First-principles data

## F₅ISc₂ in Cmmm
r²SCAN results
net magnetisation per formula unit: 0.00 μ_B

## AuPd₄Tb in F-43m
HSE06 results
remark: another spin order may be lower
net moment: 6.03 μB/formula unit

## AlB₄SiTa₄ in P2/c
r²SCAN results
net magnetic moment: 0.00 μB per formula unit

## NbSi₂TiY₂ in P-4m2
r²SCAN results
remark: doubtful: two programs disagree under PBEsol; other calculations of this phase find no net moment
total magnetic moment: 0.70 μB per formula unit

## Fe₆Ni₄Pd₃Pt in P1
PBEsol results
remark: another spin order may be lower
total spin moment: 20.33 μB/formula unit

## MnFeSe2 in P-4m2
PBEsol results
remark: other calculations of this phase find no net moment
total magnetic moment: 3.25 μB per formula unit

## Ca3(BO3)2 in R-3c
r²SCAN results
total magnetic moment: 0.00 μB per formula unit

## Ge₂O₆Si in Fdd2
PBE results
magnetic moment: 0.00 μB per formula unit